Simulation summary

crystal, space group, functional, remark, result
cubic Mn3GaN, Pm-3m, DFT (PBEsol), -, net moment m per formula unit 3.01 μB
tetragonal Cs3CuF5, P4/mbm, DFT (PBE), -, total spin moment 1.00 μB per formula unit
trigonal Ta2CSb2, P-3m1, DFT (r2SCAN), -, total magnetic moment per formula unit 0.00 μB
monoclinic SrCaMn8As4, P2/m, r2SCAN+rVV10, "doubtful: the cells may be in different spin or electronic states, so their differences needn't come from the stated change; another spin order may be lower", total spin moment per formula unit 25.62 μB
tetragonal NdCuOTe, P4/nmm, DFT (r2SCAN), 4f moments left out, magnetic moment per formula unit 0.00 μB
Fe3Ni8, C2/m, DFT (PBEsol), -, net magnetic moment 12.88 μB per formula unit
NaPF6, P6322, DFT (PBEsol), -, net moment per formula unit 0.00 μB
monoclinic RuCo4Rh4, Cm, TM, another spin order may be lower, magnetic moment 6.22 μB per formula unit
Sr3Co2O5F2, I4/mmm, PBE+U, another spin order may be lower, total magnetic moment 4.00 μB/formula unit
tetragonal PaCl4F, I4/m, r2SCAN+rVV10, -, magnetic moment 0.00 μB per formula unit
trigonal CrTiHfN3, P3m1, DFT-LDA, another spin order may be lower, total spin moment 1.95 μB/formula unit
tetragonal NaSr4Ge3, I4/mcm, DFT (r2SCAN), the magnetic order is undecided, magnetic moment 0.38 μB/formula unit
monoclinic Fe3MnPt3Ni, P2/m, DFT-LDA, another spin order may be lower, net moment 13.20 μB/formula unit
monoclinic Nb15IrC8, Cm, DFT (PBEsol), -, magnetic moment per formula unit 0.00 μB
tetragonal ZnF2, -, DFT (r2SCAN), -, total spin moment 0.00 μB/formula unit
orthorhombic BaAg, Pnma, DFT (PBEsol), -, net magnetic moment 0.00 μB per formula unit